| crystal | symmetry | functional | result |
|---|---|---|---|
| GaAlN2 | Pmn2_1, No. 31 | PBEsol+D3 | volume of the unit cell 88.48 Å³; number of atoms in the cell 8 |
| KLiBe2As2 | P-3m1, No. 164 | MS0 | cell volume V 112.6 Å³; number of atoms in the cell 6 |